r2SCAN predicts that Sc2PdGa (Pmma) has a 400–700 nm absorption cross section per volume of a sphere in water in the small-particle limit of 18 μm²/μm³ and a 700–1350 nm absorption cross section per volume of a sphere in water in the small-particle limit of 7.0 μm²/μm³.
r2SCAN shifted to the HSE06 gap gives BaTaH7 (P21) a static index of refraction (electronic only) of 2.25, an optical permittivity ε_opt of 5.04, a refractive index at a wavelength of 589 nm of 2.43, a birefringence Δn at long wavelengths of 0.340, a birefringence at 589 nm of 0.572 and a lowest photon energy with direct absorption coefficient α_dir ≥ 1 μm⁻¹ of 2.57 eV.
r2SCAN predicts that the (100) surface of Fe3Ir (Fm-3m) (ending in 2 Fe over FeIr) has a workfunction of 3.53 eV.
r2SCAN predicts that tetragonal Zn3Ni12Cr (P4/mmm) has a ρλ along the worst axis of 22.2 ×10⁻¹⁶ Ω m² and a transport spin polarization of 22 %.